Calculated properties

FeRh3Ir (space group P21/m)
functional: DFT (r2SCAN)
Fe 3d partial density of states at the Fermi level per eV per Fe atom: 0.63
Rh 4d partial density of states at the Fermi level per eV per Rh atom: 0.95
Ir 5d partial density of states at the Fermi level per eV per Ir atom: 0.93

ordered W1.5Mo0.5Co (space group Fmm2)
functional: DFT (r2SCAN)
electron-phonon coupling constant λ: 0.915
electronic MFP λe (T = 300 K): 1.784 nm

Mo2ZrN (space group Cmmm)
functional: DFT (r2SCAN)
theoretical E_gap: 0.0 eV

CrB2 (chromium diboride) (space group P63/mmc), (10-10) surface, B (out of Cr2B3) termination above a half-occupied layer of B, Cr2B2 (out of Cr2B3) and Cr2B3
functional: DFT (r2SCAN)
electron work function: 5.1 eV
experiment: CrB2 (P6/mmm): work function 3.18 eV

Tb6OsI10 (space group P-1), at 300 K
functional: r²SCAN+rVV10
lattice thermal conductivity κL: 0.72 W/m-K
lattice thermal conductivity κl in the absence of isotopic disorder: 0.72 W/m-K
κph with boundary scattering for 100 nm grains: 0.52 W/m-K
phononic thermal diffusivity: 0.65 mm²/s
isochoric heat capacity Cv: 1.10 MJ/(m³ K)
anharmonic phonon line width in % of frequency (heat-capacity-weighted average): 2.0

CaMg2Ag3 (space group P4/mmm)
functional: DFT (r2SCAN)
EFG tensor eigenvalue Vzz for Ca: -1.47 ×10²¹ V/m²
EFG asymmetry parameter η at the Ca site: 0.00
absolute value of the nuclear quadrupole coupling constant of calcium: 1.45 MHz
highest-frequency Ca NQR line: 0.312 MHz
EFG tensor eigenvalue Vzz for Mg: 0.22 ×10²¹ V/m²
EFG asymmetry parameter η at the Mg site: 0.00

NiTi4S8 (space group C2/m)
functional: DFT (r2SCAN)
largest site-resolved magnetic moment: 0.98 μ_B
net magnetization: 0.00 T
modulus of the electron spin polarization P(EF): 0.00 %
energy change from FM to the most stable non-FM ordering: -7 meV per magnetic atom

Er2CdGe2 (space group P4/mbm)
functional: DFT (r2SCAN)
Bader volume averaged over Er sites: 17.0 Å³
Bader volume averaged over Cd sites: 24.7 Å³
Bader volume averaged over Ge sites: 24.6 Å³

Na2Sn2Ge2O7 (space group P-3)
functional: hybrid DFT (HSE06)
theoretical E_gap: 2.7 eV

Rb2AlBr5 (space group I4mm)
functional: r²SCAN+rVV10
effective mass of holes in the a–b plane: 1.4 m_0
c-axis hole effective mass: 28 m_0

Hf2ZrSSe5 (space group Cm), +2% biaxial strain in the (001) plane
functional: DD-r²SCANH
theoretical minimum direct energy gap: 2.216 eV

2H-tungsten disulfide (space group P63/mmc), Fe_{i}, in the growth that favours it most
functional: r²SCAN+rVV10 with HSE06 band edges
defect formation energy at the valence band maximum (q = +1): 1.29 eV
defect formation energy at the valence band maximum (q = 0): 2.17 eV
defect formation energy at the valence band maximum (q = -1): 3.53 eV
defect formation energy at the valence band maximum (q = -2): 5.00 eV